Simulation summary

Compound  Symmetry  Method  Remark  Result
NiICl  R3m  r²SCAN+rVV10  -  unit cell volume (hexagonal axes) 219.5 Å³; number of formula units Z 3; volume per atom 24.39 Å³
Ru$_3$Co$_3$Y$_2$B$_4$  No. 10  DFT-r2SCAN  -  unit cell volume (Z = 1) 144.1 Å³
AgTeO$_4$  No. 29  DFT-r2SCAN  -  unit-cell volume 292.8 Å³; number of atoms in the cell 24
Cu$_2$Mg$_2$Sc  No. 2  MACE-MPA-0 (machine-learned potential)  -  unit cell volume 93.69 Å³; number of atoms in the cell 5; volume per atom 18.74 Å³
BiK$_2$IO$_6$  No. 148  DFT-PBE  -  unit cell volume (hexagonal axes, Z = 3) 457.2 Å³; volume per atom 15.24 Å³
ZrTi2MoN4  R3m  DFT-PBE  -  volume of the unit cell (hexagonal axes) 248.5 Å³; number of atoms in the cell 24
kotulskite (PdTe)  P63/mmc  MACE-MPA-0 (machine-learned potential)  -  conventional cell volume (Z = 2) 89.61 Å³
eta-Hf3N2  R-3m  DFT-PBEsol  -  unit-cell volume (hexagonal axes, Z = 3) 204.2 Å³
Ba5Se3STe  Imm2  MACE-MPA-0 (machine-learned potential)  -  cell volume 756.1 Å³; number of formula units Z 2; volume per atom 37.81 Å³
YSc3AlN5  Cm  PET-OMat-S+D3(BJ) (machine-learned potential)  -  unit-cell volume (20 atoms) 228.1 Å³; volume per atom 11.41 Å³
ScSb$_2$  No. 129  DFT-PBEsol  -  unit-cell volume 144.2 Å³; number of atoms in the cell 6
Ca12SnSi3O4  Pm  MACE-MPA-0 (machine-learned potential)  doubtful  unit cell volume (20 atoms) 439.4 Å³